ZnBe3Se4 (space group P-43m), Se on Zn's site | r2SCAN with HSE06 band edges (remark: further charges may be stable) | unpaired electrons (charge +2): 0.00 | unpaired electrons (charge +1): 1 | unpaired electrons (charge 0): 0.00 | unpaired electrons (charge -2): 0.00
monoclinic Pr2MgIrO6 (space group P21/c, no. 14) | DFT (r2SCAN) | electrons per atom (filled shells, Pr 5d): 1.2 | band centre from the valence band top (filled shells, Pr 5d): -4.31 eV | electrons per atom (filled shells, Ir 5d): 6.7 | band centre from the valence band top (filled shells, Ir 5d): -3.56 eV | electrons per atom (filled shells, O 2p): 5.0 | band centre from the valence band top (filled shells, O 2p): -3.90 eV
monoclinic TiSnSe2Te2 (space group C2/m, no. 12) | optB88-vdW | lowest optical phonon at the zone centre (negative if imaginary): 36.62 cm⁻¹
TiIrCoAl (space group F-43m) | DFT (r2SCAN) | lattice constant a: 5.995 Å | density: 10.05 g/cm³ | mean distance to the nearest neighbour: 2.596 Å
monoclinic La2NiRhO6(010) surface (space group P21/c, no. 14) | DFT (r2SCAN) | surface energy: 1.39 J/m²
KPbP (space group P63mc) | r2SCAN+rVV10 | electron effective mass: 0.18 electron masses
Dy6H8S5 (space group R-3m) | r2SCAN+rVV10 with independent particles and HSE06's gap, where absorption reaches 1 per μm | photon energy at which absorption reaches 1 per μm: 2.16 eV
tetragonal Hf2Ni2AlSb (space group I-42d, no. 122) | DFT (r2SCAN) | elastic constant (C11): 268 GPa | elastic constant (C12): 77.7 GPa | elastic constant (C13): 75.4 GPa | elastic constant (C33): 262 GPa | elastic constant (C44): 83.0 GPa | elastic constant (C66): 83.0 GPa